Computed values

crystal; symmetry; case; method; remark; result
barium bismuth cadmium oxide Ba3Bi2CdO9; No. 164; -; r²SCAN; -; "reflectivity at 450 nm 16 %; reflectivity at 550 nm 15 %; reflectivity at 633 nm 15 %; reflectivity at 650 nm 16 %"
europium molybdenum oxide Eu2Mo4O15; No. 2; -; r²SCAN; -; enthalpy of formation -2.4 eV atom⁻¹
calcium zinc hafnium sulfide Ca2ZnHfS5; No. 36; -; r²SCAN; -; "electric field gradient V_zz at Zn 6.74 ×10²¹ V/m²; zinc electric field gradient (EFG) asymmetry parameter 0.60; magnitude of e²qQ/h at the Zn site 19.9 MHz; highest zero-field quadrupole resonance frequency of the Zn nuclei 5.62 MHz; electric field gradient V_zz at Hf -9.15 ×10²¹ V/m²; hafnium electric field gradient (EFG) asymmetry parameter 0.57"
ZrGeO4; No. 65; -; RS-DDH; -; calculated minimum direct energy gap 3.398 eV
rocksalt MgS; -; -; DD-RSH-CAM; -; calculated energy band gap 4.5 eV
ordered Mg0.5Cd0.5BeS2; No. 20; point defect P_S; the study of a defect (r²SCAN, along one configuration coordinate); -; "total Huang-Rhys (HR) factor of the defect centre 10.1; RT width of the acceptor PL band 0.42 eV"
Zn3In2Se6; R3; In vacancy, site 3a at 0 0 0.5, in the growth that favours it most; r²SCAN+rVV10 with HSE06 band edges; further charges may be stable; formation energy (E_F = E_g/2) 2.05 eV
lanthanum nickel platinum germanide La2NiPt3Ge4; No. 115; -; r²SCAN; -; "electric field gradient V_zz at La 4.05 ×10²¹ V/m²; lanthanum electric field gradient (EFG) asymmetry parameter 0.39; magnitude of e²qQ/h at the La site 20.2 MHz; highest zero-field quadrupole resonance frequency of the La nuclei 4.26 MHz; electric field gradient V_zz at Ni 0.55 ×10²¹ V/m²; nickel electric field gradient (EFG) asymmetry parameter 0.00"